Simulation summary

orthorhombic HfTiLiCuSn₄ [No. 25]
functional: PBEsol
reflectance at 589 nm: 54.57 %
589 nm refractive index: 3.554
extinction coefficient k at 589 nm: 3.249
193 nm refractive index: 0.889
extinction coefficient k at 193 nm: 2.545

CrAs2 [P63/mmc]
functional: PBEsol
reflectance at 589 nm: 49.46 %
589 nm refractive index: 4.822
extinction coefficient k at 589 nm: 2.065
193 nm refractive index: 1.056
extinction coefficient k at 193 nm: 2.617

tetragonal Pb₄Zr₃O₁₀ [No. 139]
functional: r2SCAN
reflectance at 589 nm: 20.92 %
589 nm refractive index: 2.686
extinction coefficient k at 589 nm: 0.000
193 nm refractive index: 2.394
extinction coefficient k at 193 nm: 1.978
threshold energy for strong absorption (10 per micrometer): 3.403 eV

monoclinic TiWPt₂Si₂ [No. 11]
functional: r2SCAN
reflectance at 589 nm: 50.05 %
589 nm refractive index: 3.621
extinction coefficient k at 589 nm: 2.764
193 nm refractive index: 2.077
extinction coefficient k at 193 nm: 2.276